First-principles data

DFT-HSE06 run on AgCu₈ (I4/mmm) finished: volume of the conventional unit cell = 227.6 Å³, number of atoms in the cell = 18, volume per atom = 12.64 Å³
r2SCAN+rVV10 run on chalcopyrite lithium gallium telluride (I4̄2d) finished: volume of the conventional unit cell (Z = 4) = 471.7 Å³
DFT-PBEsol run on sodium lanthanum titanate (P4/mmm) finished: volume of the conventional unit cell (10 atoms) = 115.6 Å³, volume per atom = 11.56 Å³
optB86b-vdW run on CuLa₂N₂ (I4/mmm) finished: volume of the conventional unit cell = 172.0 Å³, number of atoms in the cell = 10, volume per atom = 17.20 Å³
PET-OMat-S (machine-learned potential) run on magnesia (P4₂/mnm) finished: volume of the conventional unit cell = 102.2 Å³, number of formula units Z = 4
bond-order (force field) run on wurtzite CdTe (P63mc) finished: volume of the conventional unit cell = 136.4 Å³, number of formula units Z = 2
DFT-PBEsol run on NiCu₅ (C2/m) finished: volume of the conventional unit cell = 133.7 Å³, number of formula units Z = 2
EAM (force field) run on AuCu₂Al₃ (P4/mmm) finished: volume of the conventional unit cell (Z = 1) = 94.15 Å³, volume per atom = 15.69 Å³